First-principles data

* Sr2O(CN2) (space group R-3m), conduction-band electrons: HSE06 + SOC max. power factor/τ (T = 300 K) 17 ×10¹⁰ W/(m K² s), max. power factor/τ (T = 600 K) 46 ×10¹⁰ W/(m K² s), max. power factor/τ (T = 900 K) 78 ×10¹⁰ W/(m K² s)
* Sc4PSe3 (space group Pm-3m), -2% equibiaxial strain in (111): WC (remark: doubtful) electronic density of states near the Fermi level (within about 0.2 eV) 0.448 states/eV per atom
* 1L TiS3 on a TiSe2 electrode: r2SCAN+rVV10 unrelaxed W_sep 0.288 J m⁻², interlayer distance 3.35 Å, work function Φ of the contact 5.52 eV, ΔE_vac on adding the sheet -0.0823 eV
* ScBiO3 (space group Cc), under uniaxial strain of -0.75% in the [001] direction: r²SCAN CBM effective mass 0.50 m₀
* Ca4PtAu (space group P4/mmm): r²SCAN intraband plasma frequency 3.34 eV, Fermi velocity vF (rms) 5.49 ×10⁵ m/s, bulk resistivity × electron mean free path 24.7 ×10⁻¹⁶ Ω m², lowest plasma frequency ωp 3.30 eV, ħω_p (max) 3.44 eV, product of bulk resistivity and mean free path (ρ0λ) along the optimal axis 23.7 ×10⁻¹⁶ Ω m²
* MgZn2Se2Te (space group Imm2), (100) surface, 4.1 Å film: HSE06 calculated band-gap energy 3.58 eV
* Sr3Ir4Zn2 (space group C2/m): r²SCAN heat of formation -0.38 eV per atom
* MoSe2Cl12 (space group Fdd2): r2SCAN+U+rVV10 magnetisation μ0M 0.061 T
* CaLaNi2In4 (space group Amm2): r²SCAN EFG Vzz (Ca) 2.17 ×10²¹ V/m², Ca quadrupolar asymmetry parameter ηQ 0.97, magnitude of e²qQ/h at the Ca site 2.14 MHz, highest ν_NQR(Ca) 0.412 MHz, EFG Vzz (La) 8.09 ×10²¹ V/m², La quadrupolar asymmetry parameter ηQ 0.18
* Pd3Zn4 (space group Immm): r²SCAN CIELAB lightness L* 82, CIELAB a* (+ red, − green) 0.00, CIELAB b* (+ yellow, − blue) 6, CIELAB chroma C* 6
* Na8TiAs4 (space group Fd-3m): r²SCAN highest polar longitudinal optical phonon frequency 319 1/cm
* YWO4 (space group Cmmm): r²SCAN heat of formation -2.82 eV per atom
* gamma-GaSe (space group R3m), +1.6% uniaxial strain along [11-20], other dimensions held: PET-MAD-S 1.6+D3(BJ) (machine-learned potential) lowest optical phonon frequency at Γ (imaginary shown as negative) 57.40 1/cm
* Sr3CdB8S16 (space group P2): r²SCAN heat of formation -0.95 eV per atom
* TlHP2O7 (space group P21/c): r²SCAN average on-site force constant of Tl 228 N/m, average on-site force constant of H 247 N/m, average on-site force constant of P 998 N/m, average on-site force constant of O 376 N/m
* C20H26N10O14 (space group P-1): r2SCAN+rVV10 me*[010] 4.2 m₀
* Li2FeI4 (space group P-42m): r²SCAN heat of formation -0.92 eV per atom
* I-42d CuPN2(101) on top of P4/nmm LaSF(001): r2SCAN+rVV10 work of separation 1.11 J m⁻², shortest film–substrate distance 2.17 Å, interfacial dipole shift -0.32 eV
* non-crystalline SiO2-Y2O3-Al2O3 (24.6 mol% Y2O3 and 16.2 mol% Al2O3, balance SiO2): r²SCAN (remark: a learned potential made the glass) form. energy -3.280 eV per atom
* RbBiOTe (space group R3m): r²SCAN crystallographic density Dx 6.685 g/cc, nearest-neighbor distance averaged over all atoms 2.783 Å, a 4.040 Å, c 23.10 Å, avg. NN distance at the O site (3 neighbors) 2.572 Å
* PdTl2 (space group I4/mcm), Li incorporated on the Pd sublattice (Li(Pd)), substituted fraction x = 1/8: r2SCAN+SOC electronic density of states near the Fermi level (within about 0.4 eV) 0.397 states/eV per atom
* Zr6C2B (space group P-31m): PBEsol bulk elastic modulus 112 GPa
* Sc2Ti2Cu2O (space group I4/mmm): r²SCAN magnetization M 0.00 μB per atom
* Ba3MnHf2O9 (space group P-3m1): r2SCAN+U and HSE06 ion-clamped dielectric constant 4.88, ε0 − ε∞ 23.4, n 2.21, double refraction 0.008, below-bandgap Fresnel reflectance 0.142, electronic polarizability αe 27.4 Å³ per formula unit